Computed values

Ir3Ta2MgSb3 [Cc]; r²SCAN shifted to the HSE06 gap; refractive index extrapolated to infinite wavelength 3.79; ε_∞ 14.4; real refractive index (589 nm) 4.64; birefringence in the long-wavelength limit 0.029; birefringence at a wavelength of 589 nm 0.107; absorption threshold for vertical transitions at α = 1 μm⁻¹ 1.86 eV
zinc diselenide (110) [Pa-3] deposited on lanthanum yttrium oxide (001) [Pnma]; r²SCAN+rVV10 with HSE06 band edges; valence band offset (ZnSe2 relative to LaYO3) 1.75 eV; conduction band offset (ZnSe2 relative to LaYO3) -2.96 eV
NbGaF6 [P312]; r2SCAN; effective hole mass parallel to the ab plane 2.5 mₑ; hole effective mass along the c axis 1.2 mₑ
TaTe5 [Cmcm]; TM; electronic density of states near the Fermi level (within about 0.4 eV) 0.449 states/eV per atom
Mo3W4V4 [I4/mmm]; r2SCAN; real part of the dielectric constant at a wavelength of 633 nm -2.1; imaginary permittivity ε″ at 633 nm 25
RbAgCrTe3 [P21/m]; HSE06; computed energy gap 0.00 eV
(100) Y4SiGeS2 surface [I-4m2], d_slab = 8.5 Å; r2SCAN; workfunction 3.57 eV
MgYRh2Ga2 [P-3m1]; r2SCAN; crystal density 7.221 g/cm^3; mean NN distance 2.635 Å; a-axis lattice constant 4.287 Å; cell length c 6.626 Å; ⟨d⟩ from the Ga site to its 4 NNs 2.523 Å
amorphous Si44Ca40Al16 oxide; r²SCAN+rVV10 (remark: a learned potential made the glass); Cahill-Pohl lower limit to the thermal conductivity at 300 K 1.0 W m⁻¹ K⁻¹; high-temperature minimum thermal conductivity (Cahill model) 1.2 W m⁻¹ K⁻¹; longitudinal sound velocity 5.79 km/s; S-wave velocity 3.10 km/s
SnKAs [R3m]; MACE-MPA-0 (machine-learned potential); lowest zone-center optical phonon frequency (negative if imaginary) 79.18 cm⁻¹
Ge38Sb25Se37 glass; r²SCAN+rVV10 (remark: a learned potential made the glass); volumetric mass density 5.23 g/cm^3
Pu2ThN4 [Cmcm]; r2SCAN; V/N 15.3 Å3/atom
TiBaSe3 [Cmc2_1]; r²SCAN+rVV10; volume-normalized absorption cross section of a small nanosphere in water (400–700 nm) 12 μm²/μm³; volume-normalized absorption cross section of a small nanosphere in water (700–1350 nm) 3.5 μm²/μm³
Tutton salt Tl2Co(SeO4)2·6H2O; r²SCAN+U; net magnetization 0.10 μB/atom
Ti2AlN [P63/mmc], Pb substituting for Ti, 1 in 16; r²SCAN+SOC (remark: doubtful: it includes the strain energy of another functional's geometry); substitution energy E_sub 5.16 eV
MgPdAl [Pnma]; r²SCAN+rVV10, from the Fermi surface; mean plasma energy ħω_p 5.59 eV